C2 Ca1 [#12] / r2SCAN / energy of formation: -0.1 eV per atom [lab value: C2 Ca1 (I4/mmm): formation enthalpy = -62.7 kJ/mol (298 K)]
Ca2 Ni17 [#166] / r2SCAN / net moment: 0.5 μB per atom
Al1 In1 Se2 [#140] / r2SCAN+rVV10 / resistivity times mean free path along worst axis: 233 ×10⁻¹⁶ Ω m²
Mg(0001) [P63/mmc] on Ge(111) [Fd-3m] / r2SCAN+rVV10 (remark: this method failed a lab check: work of separation) / work of separation: 1.57 J/m²
Ca2Ru2O7 [Ima2], at 300 K / r2SCAN / median free path (heat carriers): 24 nm / median speed (heat carriers): 3.4 km/s / median lifetime (heat carriers): 5.7 ps
Ga1 H6 Li3 [#12] / vdW-DF2 (remark: doubtful: it includes the strain energy of another functional's geometry) / energy of formation: -0.3 eV per atom
Al2 C3 Ta1 [#164], +2% biaxial (10-10) strain at constant perpendicular cell length / HSE06 / lowest optical phonon at the zone centre (negative if imaginary): -43.48 cm⁻¹
O6 S1 Sb2 [#15], (010) plane strained biaxially by -2.25% / PBEsol / energy relative to the unstrained cell: 3.227 meV/atom / mean in-plane stress, positive in tension: -1.786 GPa
C1 Ge3 Nb1 Si3 [#25] / SCAN / energy of formation: 0.3 eV per atom
Ga5 In1 P1 Sb5 [#25] / PET-OMat-S (machine-learned potential) / elastic Debye temperature: 244.8 K
wurtzite BeTe [P63mc], Te vacancy / r2SCAN with HSE06 band edges (remark: further charges may be stable) / unpaired electrons (charge +2): 0.00 / unpaired electrons (charge +1): 1 / unpaired electrons (charge 0): 0.00 / unpaired electrons (charge -2): 0.00
G-phase Ti6Co16Si7 / r2SCAN / volume: 12 Å³ per atom